## ScW5 (Cmmm)
DFT-r2SCAN results
resistivity at 300 K: 14.9 μΩ cm

## CaMgLaAg (P4mm)
DFT-PBEsol results
resistivity at 300 K: 48.8 μΩ cm